Computed values

Formula, Space group, Theory, Remark, Result
Au₄CoSn₂S₇, "C2, No. 5", PBEsol, not the ground state, total magnetic moment 3.00 μB/formula unit
Sr3CaRhO6, R-3c, r²SCAN, -, total spin moment per formula unit 1.00 μB
MnCo₂Ni, "Pmm2, No. 25", RPBE, another spin order may be lower, magnetic moment 6.47 μB per formula unit
VTaO4, Cmmm, LDA, other calculations of this phase find no net moment, total spin moment 1.95 μB per formula unit
KBaP, "F-43m, No. 216", r²SCAN, -, net moment 0.00 μB per formula unit
Cs₂NaCeF₆ elpasolite, -, r2SCAN+U, the magnetic order is undecided, magnetic moment per formula unit 1.0 μB
manganese gallate, "Fd-3m, No. 227", r2SCAN+U, -, net moment per formula unit 0.00 μB
RaGd₂PtO₅, "P4/mbm, No. 127", r²SCAN, -, net magnetic moment 0.00 μB/formula unit
Heusler TiFe₂Al, -, WC, -, magnetic moment 0.91 μB per formula unit
AuVO₃, "Pm-3m, No. 221", r²SCAN, -, total magnetic moment per formula unit 0.00 μB
CrPd₂PtNi₄, "P4/mmm, No. 123", r²SCAN, not the ground state, magnetic moment 6.46 μB/formula unit
BaFe₂N₄O₁₄, "C2/c, No. 15", r²SCAN, another spin order may be lower, net magnetic moment per formula unit 6.40 μB
MgNiF₄, "Cmmm, No. 65", HSE06, other calculations of this phase find no net moment, net magnetic moment 2.00 μB/formula unit
RhCo, "P-3m1, No. 164", PBE, -, net moment 0.00 μB per formula unit
Li₄MnVAs₃O₁₂, "P1, No. 1", PBEsol, another spin order may be lower, magnetic moment per formula unit 7.00 μB
SbBr2F, Pnma, r2SCAN+D4, -, magnetic moment 0.00 μB per formula unit
Co₇Pd, "P4/mmm, No. 123", r²SCAN, -, magnetic moment 13.9 μB per formula unit
MnCdAl4O8, F-43m, TM, another spin order may be lower, magnetic moment 5.00 μB/formula unit
cesium arsenate, "I-43m, No. 217", r²SCAN, -, total magnetic moment per formula unit 0.00 μB
Pd3P2S8, P-3m1, r2SCAN+rVV10, -, magnetic moment per formula unit 0.00 μB
Sc₃IrCu₂, "P-3m1, No. 164", r²SCAN, -, net moment 0.00 μB per formula unit
NaAlSi₂N₄, "I-4, No. 82", r²SCAN, -, net moment per formula unit 0.00 μB
TiYAl₂O₆, "P-3m1, No. 164", LDA, another spin order may be lower, total magnetic moment per formula unit 1.0 μB
Rb4P2S6, C2/m, r²SCAN, -, total spin moment per formula unit 0.00 μB